DFT results

When tetragonal CuCd₂GaS₄ (space group I-4, no. 82) is calculated with HSE06, the formation enthalpy is -0.75 eV/atom.
We ran r2SCAN+SOC on tetragonal Ca₂AuAl₇ (space group P4mm, no. 99) and found that its formation enthalpy is -0.41 eV/atom.
We ran r2SCAN+rVV10 on tetragonal CuAuGa₂Te₄ (space group I-42m, no. 121) and found that its formation enthalpy is -0.26 eV/atom.
We ran PBE0 on C15 LaIr₂ and found that its formation enthalpy is -0.82 eV/atom.
We ran r2SCAN+rVV10 on AgMg3Se4 (space group I-42m) and found that its formation enthalpy is -0.98 eV/atom.
When Ti2S (space group P-3m1) is calculated with RPA@r2SCAN, the formation enthalpy is -1.04 eV/atom.
We ran LDA on tetragonal TiPd₅P (space group P4/mmm, no. 123) (remark: doubtful: it includes the strain energy of another functional's geometry) and found that its formation enthalpy is -0.63 eV/atom.
We ran r2SCAN+U on rhombohedral La₂CuFeO₆ (space group R-3, no. 148) and found that its formation enthalpy is -2.57 eV/atom.
When tetragonal La₂Ni₃RuGe₄ (space group P-4m2, no. 115) is calculated with r2SCAN, the formation enthalpy is -0.70 eV/atom.
We ran MS2 on monoclinic InSbSe₂ (space group C2/m, no. 12) (remark: doubtful: it includes the strain energy of another functional's geometry) and found that its formation enthalpy is -0.33 eV/atom.
When orthorhombic Pd₈In₂S (space group Immm, no. 71) is calculated with r2SCAN, the formation enthalpy is -0.41 eV/atom.
When monoclinic InTaS₄ (space group P2/c, no. 13) is calculated with r2SCAN+rVV10, the formation enthalpy is -0.87 eV/atom.
When tetragonal LaCr₄N₄ (space group I4/m, no. 87) is calculated with r2SCAN, the formation enthalpy is -0.84 eV/atom.
When sulvanite-type Cu₃NbSe₄ is calculated with HSEsol, the formation enthalpy is -0.65 eV/atom.
When tetragonal Zr₂TiAuO (space group P4/mmm, no. 123) is calculated with r2SCAN, the formation enthalpy is -1.40 eV/atom.
We ran r2SCAN on tetragonal DyFe₂Si₂ (space group I4/mmm, no. 139) and found that its formation enthalpy is -0.59 eV/atom.